According to DFT-PBEsol, Ti2SbS in R3m, No. 160 has a bulk modulus of 124 GPa.
At the r2SCAN+rVV10 level, the rhombohedral PrAlO3(10-14)/tetragonal InGaSb2(100) [zincblende (110)] interface shows a work of separation of 0.79 J/m², a shortest distance across of 1.94 Å and an interface dipole of -0.83 eV.
At the DFT-r2SCAN level, platinum disulfide (PtS2) in Fd-3m, No. 227 shows a shear modulus of 30.6 GPa, a Young's modulus of 78.4 GPa, a Poisson ratio of 0.28, a density of 6.89 g/cm³, a hydrostatic bulk modulus of 59.7 GPa and a universal anisotropy index of 0.64. When PtS2 (P-3m1) is measured, the density is 7.66 g/cm³ (298 K).
At the DFT-r2SCAN level, NdCuGe2 in Cmcm, No. 63 shows a resistivity times mean free path along worst axis of 40.6 ×10⁻¹⁶ Ω m².